Task: estimate the DFT-LDA result for TaZr2CN2 (Imm2).
Answer: electronic density of states near the Fermi level (within about 0.2 eV) 0.312 states/eV per atom

Q: What does vdW-DF3-opt2 give for ZrTe (F-43m)?
A: The electronic density of states near the Fermi level (within about 0.2 eV) is 1.865 states/eV per atom and the mean Fermi velocity ⟨v$_{F}$⟩ is 2.184 10⁵ m/s.

Q: What does DFT (PBEsol) give for Ge$_{3}$Pb$_{2}$C$_{3}$ (Fmm2)?
A: The electronic density of states near the Fermi level (within about 0.2 eV) is 0.039 states/eV per atom, the isotropic shear modulus μ (Hill approximation) is 59.06 GPa, the polycrystalline Young's modulus (Hill) is 148.2 GPa, the VRH Poisson's ratio is 0.255, the polycrystalline P-wave velocity is 4.736 km s⁻¹ and the transverse elastic wave velocity in the polycrystal is 2.717 km s⁻¹.

Task: estimate the MS2 result for ZnScAl$_{2}$ (F-43m).
Answer: electronic density of states near the Fermi level (within about 0.2 eV) 0.666 states/eV per atom

Q: What does rev-vdW-DF2 give for the (10-10) face of HP-SnPdLa (6.6 Å thick film) (remark: doubtful)?
A: The electronic density of states near the Fermi level (within about 0.2 eV) is 0.793 states/eV per atom.

Q: What does GAM give for Ir$_{4}$AgPt$_{2}$Ru (R-3m)?
A: The electronic density of states near the Fermi level (within about 0.2 eV) is 1.007 states/eV per atom, the spin polarisation of the electronic states near the Fermi level is 4.73 % and the maximum local spin moment is 1.703 μB.

Task: estimate the DFT (PBEsol) result for Ni$_{2}$Lu Laves phase (Fd-3m).
Answer: electronic density of states near the Fermi level (within about 0.2 eV) 0.615 states/eV per atom

Q: What does HSE06 hybrid DFT give for the (11-20) surface of ZrTiNb2N4 (P3m1) (6.0 Å film)?
A: The electronic density of states near the Fermi level (within about 0.2 eV) is 0.374 states/eV per atom.